At the r2SCAN+rVV10 level, C20H20Br2CuN4O4 (P-1) shows a conduction-band density-of-states effective mass of 14 m₀, a N_c at 300 K of 1.3e+21 cm^-3, an energy separation to the next conduction band of the same spin of 1.38 eV, a m_h* (DOS) of 13 m₀, a N_V (300 K) of 1.2e+21 cm^-3 and a separation of the two highest valence bands in the VBM spin channel of 0.61 eV. At the DD-RSH-CAM level, H_{i} in zinc aluminum selenide (I-4) shows a charge-state transition level (1-/1+) referenced to the VBM of 2.35 eV and a charge-state transition level (1-/1+) under the CBM of 1.55 eV. According to r2SCAN, from the Fermi surface, IrNiZr (P63/mmc) has a ⟨ħω_p⟩ of 4.42 eV. According to HLE16, Li9NSe3 (Pm-3m) has a ⟨ε_∞⟩ of 4.036, an onset energy of strong light absorption (abs. coeff. 10/μm) of 4.660 eV, a R(589 nm) of 12.48 %, a real part of the complex refractive index at 589 nm of 2.093, an imaginary refractive index (589 nm) of 0.000 and a real part of the complex refractive index at 193 nm of 2.218. At the r2SCAN+rVV10 level, Tl2Hg2PdCl8 (C2/m) shows a calculated band gap of 1.8 eV. At the r2SCAN level, Co4Mn9Po3 (Cmmm) shows an average volume per atom of 19 Å^3/atom. According to r2SCAN, a (110)-oriented surface of ordered In0.5Ga0.5N (I-42d) (N-terminated, with InGa beneath) has a perpendicular relaxation of the outermost nitrogen atoms away from the slab's central plane of 0.02 Å. At the r2SCAN+U level, NiPbF6 (R-3) shows a CBM effective mass of 0.77 m₀. At the r2SCAN level, AlNi6Si (P4/mmm) shows a formation energy per atom of -0.4 eV atom⁻¹. According to r2SCAN+SOC, CuYCaSeS2 (Cmcm) has a conductivity-to-relaxation-time ratio (undoped, a direction, 900 K) of 0.0024 ×10¹⁸ per Ω m s, an intrinsic b-axis conductivity normalised by the relaxation time τ at 900 K of 0.00041 ×10¹⁸ per Ω m s and an intrinsic σ/τ along c at 900 K of 0.0010 ×10¹⁸ per Ω m s. According to r2SCAN, Zn4ZrMg2 (Immm) has an average volume per atom of 17 Å^3/atom. According to r2SCAN, TaYLa2O7 (Cmcm) has a shortest Ta–O distance of 1.98 Å, a shortest Y–O distance of 2.33 Å and a shortest La–O distance of 2.35 Å. According to r2SCAN, Pt3Ta (Pmmn) has a resistivity ρ at 300 K of 33 uOhm cm. At the r2SCAN level, Ni3Mg2P (R-3m) shows a hyperbolic window width of 0.00 eV and an interband ε_2 averaged over 800–2500 nm of 36. According to r2SCAN, Sc6CP2S3 (C2/m) has a density of states at the Fermi level of 0.30 per eV per atom. At the r2SCAN level, La3Ga2Al4 (C2/m) shows an elastic tensor component C11 of 128 GPa, an elastic tensor component C12 of 35.8 GPa, an elastic tensor component C13 of 26.4 GPa, an elastic tensor component C22 of 156 GPa, an elastic tensor component C23 of 36.2 GPa and an elastic tensor component C33 of 139 GPa.